C8H10N2O6 (P1), at 1.5 GPa by HSE06+D3 → calculated lowest direct band-gap energy E<sub>dir</sub> 4.505 eV